DFT results

SiO₂ (silica) in P6₃22, no. 182 by GGA-PBE → unit-cell volume (Z = 4) 195.4 Å³
potassium indium telluride KInTe₂ in I4/mcm, no. 140 by r²SCAN → unit-cell volume (Z = 4) 563.6 Å³
NbSb₂O₆ in Pbca, no. 61 by SevenNet-l3i5 (machine-learned potential) → unit-cell volume (Z = 4) 519.6 Å³
HgBe₃S₃Se in P3m1, no. 156 by r²SCAN → unit-cell volume 140.5 Å³, number of formula units Z 1, volume per atom 17.56 Å³